## O8 Sr1 Zn7 (space group #156)
HSE06 hybrid DFT results
conventional cell volume: 205.8 Å³
number of formula units Z: 1
volume per atom: 12.86 Å³

## Ag3VO4 (space group R3m)
r2SCAN meta-GGA results
conventional cell volume (hexagonal axes, 24 atoms): 354.5 Å³

## strontium molybdate(IV) (SrMoO3) (space group #12)
HSE06 hybrid DFT results
remark: doubtful
conventional cell volume (Z = 4): 246.7 Å³

## LiLaSn2O6 (space group I-42m)
DFT (PBE) results
conventional cell volume (20 atoms): 261.4 Å³
volume per atom: 13.07 Å³